First-principles data

[r²SCAN] Na3BeAlSi2O8 (P21212): unit cell volume (Z = 2) = 357.6 Å³
[r²SCAN] cubic beryllium scandium sulfide (BeSc2S4) (Fd-3m): unit cell volume = 1063 Å³, number of atoms in the cell = 56
[r²SCAN] LaRhGa11 (C2/m): unit cell volume = 469.6 Å³, number of atoms in the cell = 26, volume per atom = 18.06 Å³
[r²SCAN] GdZr7O15F (Cm): unit cell volume (Z = 2) = 563.5 Å³
[PET-MAD-S 1.6 (machine-learned potential)] Zr3TiPt4Si4 (Pm): unit cell volume = 192.0 Å³, number of atoms in the cell = 12, volume per atom = 16.00 Å³
[r²SCAN] cubic Ta-Tc-Fe-Ru compound TaTcFeRu (F-43m): unit cell volume = 233.8 Å³, number of atoms in the cell = 16, volume per atom = 14.61 Å³
[SevenNet-l3i5 (machine-learned potential)] tetragonal lanthanum palladium oxide (La4Pd3O10) (I4/mmm): unit cell volume (Z = 2) = 474.9 Å³, volume per atom = 13.97 Å³
[BEEF-vdW] triclinic Ta-Nb-W-Mo compound TaNbW2Mo8 (P-1): unit cell volume = 195.4 Å³, number of formula units Z = 1
[PET-OMAD-S (machine-learned potential)] hexagonal zirconium molybdenum nitride (ZrMoN2) (P-6): unit cell volume (Z = 3) = 138.5 Å³, volume per atom = 11.54 Å³
[SevenNet-l3i5 (machine-learned potential)] orthorhombic scandium aluminum nitride (Sc2AlN3) (Immm): unit cell volume (Z = 2) = 127.7 Å³, volume per atom = 10.64 Å³
[rev-vdW-DF2] Ba2Al3Ag (R-3m): unit cell volume (hexagonal axes, Z = 3) = 470.1 Å³, volume per atom = 26.12 Å³
[GFN1-xTB (tight binding)] tetragonal indium aluminum phosphide (In3Al2P5) (I-4m2): unit cell volume = 487.5 Å³, number of formula units Z = 2
[r²SCAN-L] tetragonal Au2AlBSe4 (I-4): unit cell volume = 349.6 Å³, number of formula units Z = 2
[r²SCAN] tetragonal K2Na(BF4)F2 (I-42m): unit cell volume (Z = 2) = 300.2 Å³, volume per atom = 15.01 Å³
[r²SCAN] tetragonal Mo-Cu compound MoCu8 (I4/mmm): unit cell volume = 218.5 Å³, number of formula units Z = 2
[r²SCAN] monoclinic Sm2VO4(PO4) (Pc): unit cell volume = 298.3 Å³, number of formula units Z = 2
[PET-MAD-S 1.6 (machine-learned potential)] CdCuSi (P63/mmc): unit cell volume (Z = 2) = 102.1 Å³, volume per atom = 17.01 Å³
[GGA-PBEsol] Y4CoNi3Sb4 (P-43m): unit cell volume = 246.6 Å³, number of atoms in the cell = 12
[r²SCAN] orthorhombic Ti-Nb-Mo compound TiNb4Mo3 (Pmmm): unit cell volume = 134.6 Å³, number of formula units Z = 1
[GGA-PBEsol] orthorhombic Cu2SeSO8 (Amm2): unit cell volume (24 atoms) = 275.9 Å³
[SevenNet-0 (machine-learned potential)] orthorhombic iron nickel silicide (Fe5Ni4Si3) (Imm2): unit cell volume (24 atoms) = 268.1 Å³
[r²SCAN+rVV10] monoclinic lithium yttrium sulfide (Li5YS4) (C2/m): unit cell volume (Z = 2) = 344.4 Å³, volume per atom = 17.22 Å³
[r²SCAN+D3(BJ)] Sn2S3Se (Cm): unit cell volume (12 atoms) = 286.1 Å³, volume per atom = 23.84 Å³
[r²SCAN+D3(BJ)] monoclinic strontium scandium tantalum oxide (Sr2ScTaO6) (C2/c): unit cell volume = 519.2 Å³, number of formula units Z = 4
[GGA-PBEsol] orthorhombic ordered Cd0.5Zn0.5F2 (Cmmm): unit cell volume = 161.4 Å³, number of atoms in the cell = 12
[HSE] Rb2TlH3S3 (Cm): unit cell volume = 476.6 Å³, number of formula units Z = 2
[MACE-MPA-0 (machine-learned potential)] monoclinic Mn8P2Sb5As (Cm) (remark: doubtful): unit cell volume = 565.9 Å³, number of formula units Z = 2, volume per atom = 17.68 Å³
[BEEF-vdW] orthorhombic Mn-Co-Tl compound Mn2Co3Tl (Cmmm): unit cell volume = 161.8 Å³, number of atoms in the cell = 12
[rev-vdW-DF2] cubic Pt-Cu compound Pt7Cu (Fm-3m): unit cell volume = 482.5 Å³, number of formula units Z = 4, volume per atom = 15.08 Å³
[PET-OMat-S (machine-learned potential)] orthorhombic InAlPSb (Pmm2): unit cell volume = 111.9 Å³, number of formula units Z = 1
[r²SCAN+rVV10] Pm4HgS2 (R-3m): unit cell volume (hexagonal axes, Z = 3) = 570.1 Å³, volume per atom = 27.15 Å³
[PET-OMat-S (machine-learned potential)] tetragonal Ca-Cu-Sn compound CaCuSn (P4/nmm): unit cell volume (Z = 2) = 141.3 Å³